First-principles data

Formula & Symmetry & Method & Result \\
\hline
hexagonal NiNbGe & P$\bar{6}$2m & LAK & volume of the conventional unit cell (Z = 3) 132.7 Å³; volume per atom 14.74 Å³ \\
TiRhAl2 & P-6m2 & WC & unit cell volume (Z = 1) 60.83 Å³; volume per atom 15.21 Å³ \\
WAl & P4/nmm & DFT-HSE06 & cell volume 61.23 Å³; number of formula units Z 2 \\
trigonal Zn$_{2}$CdO$_{3}$ & P3m1 & SevenNet-0 (machine-learned potential) & volume of the unit cell (Z = 1) 83.08 Å³ \\
orthorhombic GaAl$_{3}$C$_{2}$O$_{2}$ & Fmm2 & HISS & conventional cell volume (32 atoms) 358.8 Å³; volume per atom 11.21 Å³ \\
tetragonal SrGeP$_{2}$ & P4$_{1}$2$_{1}$2 & r2SCANh & unit cell volume 1539 Å³; number of atoms in the cell 64; volume per atom 24.04 Å³ \\
tetragonal TiBa$_{3}$O$_{5}$ & I4/mcm & DFT-PBEsol & cell volume V 616.0 Å³; number of formula units Z 4 \\
HfSi & Fm-3m & DFT-r2SCAN & unit-cell volume 152.6 Å³; number of atoms in the cell 8 \\
chalcopyrite MgSiN$_{2}$ & - & PET-OMAD-S+D3(BJ) (machine-learned potential) & cell volume 166.6 Å³; number of formula units Z 4 \\
tetragonal Bi$_{3}$La$_{4}$Te & I4/mmm & DFT-r2SCAN & conventional cell volume 580.0 Å³; number of atoms in the cell 16 \\
Li3Al2GaO6 & P31m & MACE-MPA-0 (machine-learned potential) & cell volume 127.3 Å³; number of formula units Z 1 \\
cubic SnRu & Pm$\bar{3}$m & r2SCAN+rVV10 & volume of the unit cell 32.87 Å³; number of formula units Z 1; volume per atom 16.43 Å³ \\
chalcopyrite CdSiAs$_{2}$ & - & PET-MAD-S 1.6 (machine-learned potential) & cell volume (16 atoms) 383.6 Å³ \\
AlB2-type VB$_{2}$ & P6/mmm & DFT-PBEsol & unit cell volume 23.02 Å³; number of formula units Z 1 \\
tetragonal NbZrHf$_{2}$O$_{8}$ & P$\bar{4}$m2 & DFT-PBEsol & unit cell volume 128.9 Å³; number of formula units Z 1 \\
CsRbLi2Te2 & P4mm & DFT-HSE06 & unit cell volume 204.8 Å³; number of formula units Z 1 \\